[LDA] Ag10InSn [C2/m], -1.5% biaxial strain in the (001) plane: density of electronic states g(E) within roughly 0.4 eV on either side of the Fermi level = 0.292 states/eV per atom
[GFN1-xTB (tight binding)] TiSnPt2S8 [C2/m], +1.6% uniaxial strain along [001], other dimensions held: hole effective mass (harmonic mean over directions) = 0.944 m_e, E(ε) − E(0) = 0.916 meV atom⁻¹, axial stress under uniaxial loading (tensile positive) = 0.985 GPa
[PET-OMat-S (machine-learned potential)] In4GaP4Bi [Imm2] (remark: without LO-TO splitting): highest-frequency Γ mode without LO–TO splitting = 313 cm-1
[r2SCAN+rVV10] Cs2TcIBr5 [I4mm]: electron band mass = 3.40 m_e